DFT results

Task: estimate the r2SCAN result for stannite Cu2ZnGeS4.
Answer: implicit (volume expansion) part of the temperature derivative of the energy gap at room temperature -0.11 meV/K, ΔEg from zero-point lattice expansion -28 meV and thermal expansion contribution to the band gap renormalization at room temperature (including zero-point expansion) -46 meV

Q: What does r2SCAN give for InPSe3S (P1, triclinic)?
A: The fixed-lattice el-ph contribution to dE_g/dT at room temperature is -0.76 meV/K, the band gap ZPR at fixed lattice parameters is -118 meV and the fixed-lattice el-ph ΔEg(300 K) including ZPR is -288 meV.

Task: estimate the r2SCAN result for Hf3ZrO8 (P1, triclinic).
Answer: implicit (volume expansion) part of the temperature derivative of the energy gap at room temperature -0.04 meV/K, ΔEg from zero-point lattice expansion -16 meV and thermal expansion contribution to the band gap renormalization at room temperature (including zero-point expansion) -23 meV

Q: What does r2SCAN give for GaAlSb2 (I-42d)?
A: The implicit (volume expansion) part of the temperature derivative of the energy gap at room temperature is -0.01 meV/K, the ΔEg from zero-point lattice expansion is -8 meV and the thermal expansion contribution to the band gap renormalization at room temperature (including zero-point expansion) is -6 meV.

Q: What does r2SCAN give for CaTa4O11 (P6322, hexagonal)?
A: The implicit (volume expansion) part of the temperature derivative of the energy gap at room temperature is -0.06 meV/K, the ΔEg from zero-point lattice expansion is -21 meV and the thermal expansion contribution to the band gap renormalization at room temperature (including zero-point expansion) is -32 meV.

Q: What does r2SCAN give for CdGaSbTe (R3m, rhombohedral)?
A: The dE_g/dT at room temperature is -0.23 meV/K, the zero-point renormalisation (ZPR) of Eg is -34 meV, the band-gap renormalisation ΔEg at room temperature is -81 meV, the change in band gap from 0 to 300 K is -47 meV and the Tr(ε∞)/3 is 12.20.

Q: What does r2SCAN give for MgZn2Te3 (Cc, monoclinic)?
A: The fixed-lattice el-ph contribution to dE_g/dT at room temperature is -0.44 meV/K, the band gap ZPR at fixed lattice parameters is -58 meV and the fixed-lattice el-ph ΔEg(300 K) including ZPR is -164 meV.

Q: What does r2SCAN give for In7GaP8 (F-43m)?
A: The implicit (volume expansion) part of the temperature derivative of the energy gap at room temperature is -0.06 meV/K, the ΔEg from zero-point lattice expansion is -21 meV and the thermal expansion contribution to the band gap renormalization at room temperature (including zero-point expansion) is -26 meV.

Q: What does r2SCAN give for rutile SnO2?
A: The implicit (volume expansion) part of the temperature derivative of the energy gap at room temperature is -0.14 meV/K, the ΔEg from zero-point lattice expansion is -75 meV and the thermal expansion contribution to the band gap renormalization at room temperature (including zero-point expansion) is -93 meV.

Q: What does r2SCAN give for Ba2MgB2S6 (C2/m, monoclinic)?
A: The dE_g/dT at room temperature is -0.44 meV/K, the zero-point renormalisation (ZPR) of Eg is -196 meV, the band-gap renormalisation ΔEg at room temperature is -272 meV, the change in band gap from 0 to 300 K is -76 meV and the Tr(ε∞)/3 is 4.70.

Task: estimate the r2SCAN result for Rb6AlSb3 (P21/m, monoclinic) (remark: The slope is steeper than 3 meV/K, far beyond any that we have tested, so it's doubtful; By 300 K the gap moves by over half of itself, which is too much for a theory of second order).
Answer: dE_g/dT at room temperature -3.13 meV/K, zero-point renormalisation (ZPR) of Eg -205 meV, band-gap renormalisation ΔEg at room temperature -1015 meV, change in band gap from 0 to 300 K -810 meV, Tr(ε∞)/3 6.10 and orientationally averaged static dielectric constant ε(0) 10.9